Simulation summary

With r2SCAN meta-GGA, we obtain for Cs2CuIrBr6 in Fm-3m a unit-cell volume (Z = 4) of 1153 Å³ and a volume per atom of 28.83 Å³.
With DFT (PBEsol), we obtain for ZrZnGa2 in P4/mmm a unit-cell volume (4 atoms) of 64.75 Å³.
With r2SCAN meta-GGA, we obtain for CaNiGe2 in Immm a unit-cell volume of 573.1 Å³ and a number of formula units Z of 8.
Calculations on LiSbCr4O8 in Imm2 with DFT (PBEsol) yield a unit-cell volume (Z = 2) of 303.2 Å³ and a volume per atom of 10.83 Å³.
Calculations on SrPt2Cd in Cmcm with DFT (PBE) yield a unit-cell volume (16 atoms) of 358.1 Å³.
Calculations on ScZrP2 in R-3m with MACE-MPA-0 (machine-learned potential) yield a unit-cell volume (hexagonal axes) of 219.9 Å³ and a number of atoms in the cell of 12.
With DFT (PBEsol), we obtain for NbMo2CrO6 in R3 (remark: doubtful) a unit-cell volume (hexagonal axes, 30 atoms) of 307.4 Å³.
With r2SCAN meta-GGA, we obtain for Ba2YFe3O8 in P4/mmm a unit-cell volume (Z = 1) of 180.6 Å³.